First-principles data

Crystal; Symmetry; Theory; Remark; Result
Ag4 F5 Na1; No. 139; r2SCAN+rVV10; -; unit cell volume (Z = 2) 280.2 Å³
Ca1 F2; No. 225; GGA-PBE; -; "unit cell volume (Z = 4) 167.4 Å³; volume per atom 13.95 Å³"
In1 Nd1 Ni4; No. 216; r²SCAN; -; unit cell volume (Z = 4) 355.2 Å³
SrCu2GeS2Se2; C2; r²SCAN; -; "unit cell volume 362.0 Å³; number of formula units Z 2"
Au2 Cr1; No. 194; DFT-LDA; "not the ground state; doubtful"; "unit cell volume 89.43 Å³; number of formula units Z 2; volume per atom 14.90 Å³"
In3GaN4; Pmn21; r²SCAN; -; "unit cell volume 230.6 Å³; number of formula units Z 2; volume per atom 14.41 Å³"
Heusler ScPd2Sn; No. 225; r²SCAN; -; "unit cell volume 279.7 Å³; number of atoms in the cell 16"
As4 Cd4 Cs1 K2 Rb1; No. 12; r²SCAN; -; "unit cell volume 763.5 Å³; number of formula units Z 2; volume per atom 31.81 Å³"
Pb2 S3 Zn1; No. 71; GGA-PBEsol; -; "unit cell volume 267.2 Å³; number of atoms in the cell 12"
Sr2TiMoO6; Fm-3m; PET-OMat-S (machine-learned potential); -; "unit cell volume (Z = 4) 512.5 Å³; volume per atom 12.81 Å³"
Br4 F10 H4 Si3 Y4; No. 2; r²SCAN; -; "unit cell volume (50 atoms) 887.5 Å³; volume per atom 17.75 Å³"
Ba2 Li2 O6 Te1; No. 166; r²SCAN; -; "unit cell volume (hexagonal axes) 447.8 Å³; number of atoms in the cell 33; volume per atom 13.57 Å³"
Ga2 N1 V4; No. 141; r²SCAN; -; unit cell volume (Z = 4) 355.3 Å³
Ag1 N1 O3; No. 160; rSCAN; -; unit cell volume (hexagonal axes, Z = 3) 181.5 Å³
RuIr; R-3m; GGA-PBE; -; unit cell volume (hexagonal axes, Z = 3) 84.51 Å³
BeZn3SeS3; Pmm2; vdW-DF3-opt2; -; "unit cell volume 151.2 Å³; number of atoms in the cell 8"